DFT results

Zr2Rh5Ga (space group Pbam) was studied in DFT-r2SCAN, where its first-neighbor distance r(Rh–Ga) equals 2.59 Å and its first-neighbor distance r(Zr–Rh) equals 2.73 Å.
intermetallic TiPdAg (space group I4mm, no. 107) was studied in DFT-r2SCAN, where its first-neighbor distance r(Ti–Pd) equals 2.67 Å and its first-neighbor distance r(Pd–Ag) equals 2.78 Å.
intermetallic ScCo4Pd (space group F-43m, no. 216) was studied in DFT-r2SCAN, where its shortest Co–Co distance equals 2.39 Å, its first-neighbor distance r(Co–Pd) equals 2.81 Å and its first-neighbor distance r(Sc–Co) equals 2.81 Å.
Within r2SCAN+rVV10, Cs2ReI4Br2 (space group C2/m, no. 12) is found to have a first-neighbor distance r(Re–Br) of 2.51 Å, a first-neighbor distance r(Re–I) of 2.74 Å and a first-neighbor distance r(Cs–Br) of 3.65 Å.
Within DFT-r2SCAN, strontium magnesium chromium nitride (Sr2MgCrN4) (space group Pmmn, no. 59) is found to have a first-neighbor distance r(Cr–N) of 1.73 Å, a first-neighbor distance r(Mg–N) of 2.04 Å and a first-neighbor distance r(Sr–N) of 2.53 Å.
Within DFT-r2SCAN, ZrFe2Si2 (space group I4/mmm) is found to have a shortest Si–Si distance of 2.30 Å, a first-neighbor distance r(Fe–Si) of 2.37 Å and a first-neighbor distance r(Zr–Si) of 2.84 Å.
Within DFT-r2SCAN, ScMoNi6 (space group Pmm2) is found to have a shortest Ni–Ni distance of 2.41 Å, a first-neighbor distance r(Mo–Ni) of 2.53 Å and a first-neighbor distance r(Sc–Ni) of 2.55 Å.
MgAuGa (space group F-43m) was studied in DFT-r2SCAN, where its first-neighbor distance r(Au–Ga) equals 2.68 Å and its first-neighbor distance r(Mg–Au) equals 2.68 Å.